Computed values

r²SCAN + spin-orbit coupling predicts that electrons in the conduction band of Ag3SbS4 (I-42m) (remark: The undoped crystal's own electrons and holes change the coefficient by 10 μV/K or more up to 10¹⁸ per cm³ at 600 K and up to 10¹⁹ at 900 K, and the second set's often at heavier doping and lower temperature too. Those values hang on the gap, and on giving electrons and holes the same relaxation time. r2SCAN usually makes a gap too narrow. HSE06 gives these bands a gap of 1.16 eV) has a S at carrier concentration 1e+18 cm⁻³ and T = 600 K of -305 uV/K, a S at carrier concentration 1e+19 cm⁻³ and T = 600 K of -156 uV/K and a S at carrier concentration 1e+20 cm⁻³ and T = 600 K of -65 uV/K.
HSEsol gives SrPd2Pt2Ag (Imm2) a theoretical VBM–CBM gap of 0.0 eV.
PBEsol gives WCo2 (C2/m) a bulk modulus B of 305 GPa.
r²SCAN+rVV10 shifted to the HSE06 gap predicts that C10H10N4O8U (P-1) has a refractive index n (λ → ∞) of 1.73, an optical permittivity ε_opt of 3.00, a n(589 nm) of 1.77, an optical birefringence (λ → ∞) of 0.255, a birefringence at 589 nm of 0.283 and a reciprocal dispersive power of 30.
r2SCAN predicts that Gd(CO3)F (P-62m) has a DOS effective mass md* of the conduction band of 42 m0, an effective DOS Nc (T = 300 K) of 6.9e+21 per cm³, a gap to the next-higher conduction band in the same spin channel of 0.00 eV, an energy distance to the bottom of the conduction band of opposite spin of 1.30 eV, a hole effective mass mh* of 2.6 m0 and a DOS effective mass m*_DOS (holes) of 6.7 m0.
r²SCAN+SOC predicts that the Ti_{W}⁰ defect in TiWP2 (P-3m1) (36-atom cell) has a density of states N(E) averaged over approximately EF ± 0.4 eV of 0.468 states/eV per atom.
r²SCAN+rVV10 gives C30H26N4S4 (P-1) a me* of 4.90 m0.
DSH+SOC predicts that Cs2KInCl4 (P2/m) has a theoretical VBM–CBM gap of 5.5 eV.
r2SCAN predicts that PaF4 (P-42_1c) has a theoretical VBM–CBM gap of 0.6 eV.
r2SCAN predicts that Ba(NH3)(BH4)2(100) (Pnma) (terminated by 2 H (out of H2B), with B (out of H2B) and H beneath) has a Δz of surface H (positive away from the slab center) of -0.11 Å.
PBEsol gives BeHgS2 (P-4m2) a me* of 0.16 m0.
r²SCAN shifted to the HSE06 gap gives CsNaCeF6 (P-31c) a refractive index n (λ → ∞) of 1.43, an optical permittivity ε_opt of 2.03, a n(589 nm) of 1.44, an optical birefringence (λ → ∞) of 0.015, a birefringence at 589 nm of 0.016 and a reciprocal dispersive power of 48.